First-principles data

NaSbN2 [R-3m]
functional: PBE
volume per atom: 12.9 Å3/atom

hexagonal InMg2 [P-62m]
functional: r²SCAN
volume per atom: 22.6 Å3/atom

rhombohedral Co17La2 [R-3m]
functional: r²SCAN
maximum local magnetic moment: 1.97 μ_B
saturation magnetization: 1.33 T
abs((N_↑ − N_↓)/(N_↑ + N_↓)) at EF: 69 %
energetic preference for ferromagnetism over the lowest-lying alternative ordering: 91 meV per magnetic atom

tetragonal Fe4P2Sc [P42/mnm], NSP calculation
functional: r²SCAN
crystallographic density Dx: 6.71 g/cm^3
cohesion energy: 4.64 eV/atom
density of states at the Fermi level: 1.14 per eV per atom

tetragonal AlN2Ti [I-42d]
functional: PBEsol
incompressibility: 202 GPa

orthorhombic TaW3 [Cmmm]
functional: PBEsol
remark: without LO-TO splitting
highest Γ-point phonon frequency: 212 cm⁻¹

cubic BeO4W [F-43m]
functional: PET-OMat-S (machine-learned potential)
incompressibility: 82 GPa

trigonal AlAsGa2P2 [P3m1], at a pressure of 6 GPa
functional: GW (G₀W₀@PBE)
computed E_gap: 1.97 eV

tetragonal AlNaTe2 [I-42d]
functional: r2SCAN+rVV10
net spin moment: 0.00 Bohr magnetons per atom

Heusler Au2InZr
functional: r2SCAN+rVV10
E_f: -0.53 eV/atom

BiTeI [P3m1], sheet, 1 layer
functional: PET-OMat-S+D3(BJ) (machine-learned potential)
energy of cleavage: 0.28 J m⁻²

trigonal BeS2Zn [P3m1]
functional: PBEsol
remark: without LO-TO splitting
highest Γ-point phonon frequency: 567 cm⁻¹

BiMnO(BO3) [Pnma]
functional: r2SCAN+U
crystallographic density Dx: 6.04 g/cm^3

monoclinic As2V [C2/m]
functional: r²SCAN
crystallographic density Dx: 6.94 g/cm^3
formation energy with respect to competing phases: 7 meV/atom
cohesion energy: 3.90 eV/atom
density of states at the Fermi level: 0.13 per eV per atom

β-AuTi3
functional: r²SCAN
G-modulus: 77 GPa
elastic modulus (E): 197 GPa

rhombohedral O3SrTh [R3c]
functional: HSE06
computed E_gap: 5.16 eV

NaSr4Nb3O12 [R-3]
functional: r²SCAN
crystallographic density Dx: 5.23 g/cm^3
formation energy with respect to competing phases: -4 meV/atom
cohesion energy: 6.19 eV/atom

orthorhombic B2CaNi2O6 [Pnnm]
functional: r2SCAN+U
maximum local magnetic moment: 1.71 μ_B
saturation magnetization: 0.00 T
energetic preference for ferromagnetism over the lowest-lying alternative ordering: -9.5 meV per magnetic atom

Si with 2×10¹³ cm⁻³ Ga at +0.32% strain
functional: effective-mass theory with HSE06 parameters and dopant level
remark: the next with an even envelope
energy splitting to the next level: 23.2 meV

CoPd3Ni2 [Amm2], +1% biaxial strain in the (001) plane
functional: PBE
density of states N(E) averaged over approximately EF ± 0.2 eV: 1.544 states/eV per atom
spin polarization around the Fermi energy: -80.55 %
highest spin magnetic moment among all atomic sites: 2.040 μ_B
E_strained − E_unstrained: 2.199 meV/atom
direction-averaged in-plane stress σip (positive for tension): 2.468 GPa

SrPdSi3 [I4mm]
functional: r²SCAN
crystallographic density Dx: 4.97 g/cm^3
cohesion energy: 4.51 eV/atom
density of states at the Fermi level: 0.31 per eV per atom

rhombohedral AlGaN2 [R3m], under uniaxial strain of -1% in the [1-100] direction
functional: PBEsol
avg. transverse strain εT: 0.254 %

rutile HfO2 [P42/mnm], (001) facet, 9.6 Å thick film
functional: vdW-DF-C09
computed minimum vertical band gap: 4.058 eV
measured: bulk HfO2 (phase not stated): smallest direct gap = 5.9 eV

rhombohedral F2Pm2S3Y2 [R-3m]
functional: r2SCAN+rVV10
volume per atom: 19.4 Å3/atom

KNaB10C2 [I4/m]
functional: r²SCAN
computed smallest valence-to-conduction band separation at the same k-point: 1.28 eV

MgAl2GeN4 [I-4]
functional: vdW-DF-cx
computed E_gap: 2.88 eV

double perovskite Ba2O6UY
functional: r2SCAN+U
computed E_gap: 2.87 eV

CaScTcH6 [F-43m]
functional: PBEsol, at 300 K with vibrations
vibrationally corrected PBEsol equilibrium volume at room temperature: 9.33 Å3/atom

orthorhombic ClHSi [Pnma]
functional: HSE06
computed E_gap: 3.28 eV

cubic Li2PtSi [F-43m]
functional: r2SCAN, from the optical spectrum
intraband plasma frequency: 7.73 eV

cubic O4Rb3Ta [P213]
functional: r²SCAN
clamped-ion dielectric permittivity ε(∞): 2.66

rhombohedral InNaO2 [R-3m], under uniaxial strain of +0.5% in the [0001] direction
functional: LDA
remark: doubtful
mh* (harmonic average over directions): 1.393 m₀